Calculated properties

TiCa2F6 [I4/mmm, no. 139] / r2SCAN+U / density: 3.51 g/cm³ / energy above competing phases: 11 meV/atom
MnBSi [P21/m, no. 11], (010) surface, film thickness 5.7 Å / PBEsol / work function: 4.73 eV
Au2Ta [I4/mmm, no. 139] / r2SCAN / volume: 17.4 Å³ per atom
AlGaS3 [P31c, no. 159] / r2SCAN / barrier to sliding: 0.07 meV/Å² / barrier to sliding, at the harder gap if there are two: 0.07 meV/Å²
MnSbTe [P21/c] / r2SCAN+rVV10 / site moments (Mn): 4.07 μB / site moments (Sb): -0.14 μB
Zr2In2MnSe6 [C2/m, no. 12] / r2SCAN+rVV10 / elastic constant (C46): 7.7 GPa
Pd2Ni3 [R-3m, no. 166] / r2SCAN / volume: 12.6 Å³ per atom
amorphous Hf61La21Lu18 oxide / r2SCAN (remark: a learned potential made the glass) / static dielectric constant: 19.057
Sr3Mg3Ag2 [Pnma] / r2SCAN / field gradient Vzz (Ag): -4.20 ×10²¹ V/m² / field gradient's asymmetry (Ag): 0.92
OsMgF6 [R-3, no. 148] / r2SCAN / site moments (Os): 1.03 μB
Na4UO5 [I4/m], +1.5% uniaxial strain along [001] / HSE06 / calculated smallest direct gap: 4.173 eV
2H-YCuO2 [P63/mmc], Cu vacancy, in the growth that favours it most / r2SCAN with HSE06 band edges (remark: further charges may be stable) / formation energy with Fermi level in mid gap: 0.51 eV